Calculated properties

crystal	space group	method	remark	result
Co1 Ir1 Ti4	P4/mmm	PET-OMat-S (machine-learned potential)	-	volume of the conventional unit cell 89.50 Å³; number of formula units Z 1; volume per atom 14.92 Å³
C2 Pd2 Pt1	C2	HSE06	-	volume of the conventional unit cell 246.5 Å³; number of formula units Z 4
Bi1 Cu2 Ga1 O6	R3	r2SCAN	-	volume of the conventional unit cell (hexagonal axes, 30 atoms) 324.5 Å³; volume per atom 10.82 Å³
TaNb2C	P63/mmc	r2SCAN	-	volume of the conventional unit cell (8 atoms) 122.3 Å³
Pu	P63/m	PBEsol	doubtful	volume of the conventional unit cell (8 atoms) 152.6 Å³
Cu2 Ni1 Sn1	Cmcm	PBEsol	-	volume of the conventional unit cell 215.4 Å³; number of formula units Z 4
Li2 Nb1 O6 Ta1	P4/mmm	PBE	-	volume of the conventional unit cell 123.9 Å³; number of formula units Z 1; volume per atom 12.39 Å³
F5 H3 Sr1	P1	r2SCAN	-	volume of the conventional unit cell 104.1 Å³; number of formula units Z 1
CoRu	P2/m	PBEsol	-	volume of the conventional unit cell (8 atoms) 94.04 Å³; volume per atom 11.76 Å³
Si2Se	Cmcm	r2SCAN	-	volume of the conventional unit cell 267.1 Å³; number of formula units Z 4; volume per atom 22.26 Å³
Janus SnSSe	-	PBE+D3(BJ)	-	volume of the conventional unit cell (3 atoms) 71.77 Å³
In1 Ni1 Y1	P-62m	AM05	-	volume of the conventional unit cell (Z = 3) 175.2 Å³; volume per atom 19.47 Å³
Hf1 Sn1	P213	r2SCAN	-	volume of the conventional unit cell 179.7 Å³; number of atoms in the cell 8
Lu1 Zn2 Zr1	Fm-3m	r2SCAN	-	volume of the conventional unit cell (Z = 4) 311.2 Å³
Hf2RuRh	Fm-3m	r2SCAN+rVV10+SOC	-	volume of the conventional unit cell 269.0 Å³; number of atoms in the cell 16; volume per atom 16.81 Å³
Ag1 Gd2 Si3	Imm2	r2SCAN	-	volume of the conventional unit cell (Z = 2) 242.9 Å³
KMg2Cd2Bi3	R-3m	PBEsol	-	volume of the conventional unit cell (hexagonal axes) 762.7 Å³; number of formula units Z 3
Ga4AlSb5	I-4	LDA	-	volume of the conventional unit cell 560.1 Å³; number of formula units Z 2
LaPb3	Pm-3m	PBEsol	-	volume of the conventional unit cell (Z = 1) 116.3 Å³; volume per atom 29.07 Å³
orthorhombic MnCoSi	-	r2SCAN+rVV10	-	volume of the conventional unit cell (Z = 4) 142.6 Å³; volume per atom 11.88 Å³
HfTiRu2	P4/mmm	r2SCAN	-	volume of the conventional unit cell 62.60 Å³; number of formula units Z 1
N1 Nb1 Ta1	P4/nmm	PET-MAD-S 1.6 (machine-learned potential)	-	volume of the conventional unit cell 78.21 Å³; number of atoms in the cell 6
RbLiBi2Mo4O16	C2/c	r2SCAN	-	volume of the conventional unit cell 1351 Å³; number of formula units Z 4
Br1 H1 Se1 Sr1	P63mc	r2SCAN+rVV10	-	volume of the conventional unit cell (Z = 2) 234.6 Å³
Cu2HgSn2O4	P2/m	r2SCAN+rVV10	-	volume of the conventional unit cell 160.7 Å³; number of atoms in the cell 9
CsMgBeI5	P1	HSE06	-	volume of the conventional unit cell (Z = 1) 358.1 Å³
O5 Pb3 Te1	Cmc21	PBE	-	volume of the conventional unit cell 834.5 Å³; number of atoms in the cell 36; volume per atom 23.18 Å³
Cd1 Hg1 Mg14 O16	P4/mmm	HSE06	-	volume of the conventional unit cell (32 atoms) 319.4 Å³
Mg1 O1 Y3	Pm-3m	r2SCAN	-	volume of the conventional unit cell (5 atoms) 113.0 Å³
BaMgYTaO6	F-43m	r2SCAN	-	volume of the conventional unit cell 507.7 Å³; number of atoms in the cell 40
Ag3 Cu1 Sn4	P-3m1	PBEsol	-	volume of the conventional unit cell 170.7 Å³; number of formula units Z 1
Ca2 Pb2 Sb2 Se1	I4/mmm	SevenNet-0 (machine-learned potential)	doubtful: it relaxed to a cell whose proportions differ from the given one's by over 8%	volume of the conventional unit cell 488.0 Å³; number of atoms in the cell 14; volume per atom 34.86 Å³